Rb2Sn2O3 (R-3m) was studied in r²SCAN+U, where its conventional cell volume (hexagonal axes) equals 488.9 Å³, its number of formula units Z equals 3 and its volume per atom equals 23.28 Å³.
Within GFN1-xTB (tight binding), Si2CGe (Fmm2) is found to have a unit cell volume (16 atoms) of 284.5 Å³.
Within r2SCAN meta-GGA, MnPt12In3 (P4/mmm) is found to have a volume of the conventional unit cell (16 atoms) of 253.9 Å³ and a volume per atom of 15.87 Å³.
Within r²SCAN+rVV10, CuAu2TiSe4 (R-3m) is found to have a unit cell volume (hexagonal axes) of 490.1 Å³ and a number of formula units Z of 3.
Mg2Ga2Al (Fdd2) was studied in r2SCAN meta-GGA, where its conventional cell volume equals 760.4 Å³, its number of formula units Z equals 8 and its volume per atom equals 19.01 Å³.
TiTa2W5 (I4/mmm) was studied in r²SCAN+SOC, where its cell volume equals 260.8 Å³ and its number of formula units Z equals 2.
Within DFT (PBE), Sc8Rh7 (Pm-3m) is found to have a volume of the unit cell of 268.1 Å³ and a number of formula units Z of 1.
LiAgF4 (I-4) was studied in HSEsol, where its conventional cell volume (12 atoms) equals 182.2 Å³.
Within HSE06 hybrid DFT, potassium alanate (KAlH4) (F-43m) is found to have a cell volume of 426.0 Å³ and a number of formula units Z of 4.
Zr4PtCu (I422) was studied in EAM (force field), where its unit cell volume equals 235.0 Å³, its number of formula units Z equals 2 and its volume per atom equals 19.58 Å³.
Within rVV10, C6H11NO5 (P1) is found to have a unit-cell volume of 185.7 Å³ and a number of atoms in the cell of 23.
Within DFT-LDA, rock-salt niobium carbide is found to have a unit cell volume of 86.92 Å³ and a number of formula units Z of 4.
Within optB86b-vdW, RbSb (P212121) is found to have a unit cell volume (16 atoms) of 669.6 Å³.
Within DFT (PBE), manganese monoboride (MnB) (Pm-3m) is found to have a unit cell volume (Z = 1) of 16.14 Å³.
Within DFT-LDA, L21 LuAu2In is found to have a volume of the conventional unit cell of 307.4 Å³ and a number of formula units Z of 4.
Within SevenNet-l3i5 (machine-learned potential), Cs3SbF6 (R3) is found to have a unit cell volume (hexagonal axes) of 740.6 Å³, a number of formula units Z of 3 and a volume per atom of 24.69 Å³.
metacinnabar (mercury sulfide) was studied in DFT (PBEsol), where its cell volume V equals 202.7 Å³, its number of formula units Z equals 4 and its volume per atom equals 25.33 Å³.
Within r2SCAN meta-GGA, K2Ba3Hf2O5ClF5 (P4/nmm) is found to have a conventional cell volume (Z = 2) of 627.8 Å³ and a volume per atom of 17.44 Å³.
palladium (Pd) (Fm-3m) was studied in DFT-LDA, where its unit-cell volume (4 atoms) equals 56.75 Å³.
PtAg2Cu4 (I4/mmm) was studied in rVV10, where its unit cell volume (Z = 2) equals 224.7 Å³ and its volume per atom equals 16.05 Å³.
Within r²SCAN+D3(BJ), Ba2LaO3F (P4/nmm) is found to have a unit cell volume of 286.6 Å³ and a number of formula units Z of 2.
Hf2TiSiO8 (I-4m2) was studied in DFT (PBEsol), where its unit-cell volume equals 273.9 Å³ and its number of atoms in the cell equals 24.
ScAl2 (P63/mmc) was studied in r2SCAN meta-GGA, where its unit cell volume (12 atoms) equals 215.6 Å³.
RbNa2TcO4 (I-4) was studied in HSE06 hybrid DFT, where its unit cell volume equals 274.5 Å³ and its number of formula units Z equals 2.
ordered ZnS0.5Se0.5 (P-4m2) was studied in DFT-LDA, where its conventional cell volume equals 80.86 Å³ and its number of atoms in the cell equals 4.
Within HSE06 hybrid DFT, chalcopyrite BeCN2 is found to have a unit cell volume (Z = 4) of 96.49 Å³ and a volume per atom of 6.031 Å³.
antifluorite Na2Se (Fm-3m) was studied in DFT (PBEsol), where its volume of the conventional unit cell (Z = 4) equals 311.7 Å³ and its volume per atom equals 25.98 Å³.
Within r2SCAN meta-GGA, scandium monogermanide (ScGe) (Immm) is found to have a cell volume (12 atoms) of 231.5 Å³.
LaScZn2 (Fm-3m) was studied in DFT-LDA, where its volume of the unit cell (16 atoms) equals 340.8 Å³.
Nb5Sb4 (I4/m) was studied in r²SCAN+rVV10, where its unit cell volume equals 381.2 Å³, its number of formula units Z equals 2 and its volume per atom equals 21.18 Å³.
monoclinic V6C5 (C2/m) was studied in r2SCAN meta-GGA, where its cell volume (Z = 2) equals 213.3 Å³ and its volume per atom equals 9.694 Å³.
L12 Pd3Sn (Pm-3m) was studied in HSE06+D3, where its volume of the conventional unit cell equals 60.68 Å³ and its number of atoms in the cell equals 4.